We ran hybrid DFT (HSE06) on an O dopant on a N site paired with an interstitial H atom in wurtzite gallium nitride [P63mc, no. 186] and found that its net spin moment at charge +2 is 0 μ_B and its net spin moment at charge 0 is 0 μ_B.

We ran hybrid DFT (HSE06) on a vacancy of Hf next to a vacancy of O in monoclinic HfO2 [P21/c] (remark: the host may rearrange around v_Hf–v_O(+2); a lower state of v_Hf–v_O(+2) may be missing) and found that its net spin moment at charge +2 is 2 μ_B.

We ran hybrid DFT (HSE06) on Si on a lattice site paired with Si on a lattice site in cubic diamond (carbon) and found that its net spin moment at charge +1 is 1 μ_B, its net spin moment at charge 0 is 0 μ_B and its net spin moment at charge -2 is 0 μ_B.

When a Sr dopant on a La site paired with a Sr dopant on a La site in A-type lanthana is calculated with hybrid DFT (HSE06) (remark: the host may rearrange around Sr_La–Sr_La(0)), the net spin moment at charge 0 is 0 μ_B.

We ran hybrid DFT (HSE06) on a Ga dopant on an Al site paired with a Si dopant on an Al site in α-aluminum oxide [R-3c, no. 167] (remark: some electrons of Ga_Al–Si_Al(-3) may be the host's own) and found that its net spin moment at charge -3 is 0 μ_B.

When a F dopant on an O site paired with a Mg dopant on a Hf site in ordered Hf0.5Zr0.5O2 [Pc, no. 7] (long-range-ordered alloy) is calculated with hybrid DFT (HSE06) (remark: the host may rearrange around F_O–Mg_Hf(+1)), the net spin moment at charge +1 is 0 μ_B.

We ran hybrid DFT (HSE06) on a B dopant on an Al site paired with a Zr dopant on an Al site in w-aluminum nitride (remark: some electrons of B_Al–Zr_Al(-2) may be the host's own) and found that its net spin moment at charge -2 is 1 μ_B.

When a F dopant on an O site paired with a Mg dopant on a Ti site in anatase titanium dioxide is calculated with hybrid DFT (HSE06), the net spin moment at charge -1 is 0 μ_B.

We ran hybrid DFT (HSE06) on a N dopant on an O site paired with a Sn dopant on a Ga site in IGZO (InGaZnO4) [P2/m, no. 10] (long-range-ordered alloy) (remark: the host may rearrange around N_O–Sn_Ga(+3)) and found that its net spin moment at charge +3 is 1 μ_B.

We ran hybrid DFT (HSE06) on Al on a lattice site paired with an interstitial Ni atom in diamond cubic silicon and found that its net spin moment at charge 0 is 1 μ_B and its net spin moment at charge -1 is 0 μ_B.

We ran hybrid DFT (HSE06) on an Al dopant on a Si site paired with a C vacancy defect in 3C-silicon carbide [F-43m, no. 216] and found that its net spin moment at charge +1 is 0 μ_B and its net spin moment at charge 0 is 1 μ_B.

We ran hybrid DFT (HSE06) on an Al dopant on an In site paired with a Mo dopant on an In site in bixbyite indium(III) oxide and found that its net spin moment at charge +3 is 0 μ_B, its net spin moment at charge +2 is 1 μ_B and its net spin moment at charge +1 is 2 μ_B.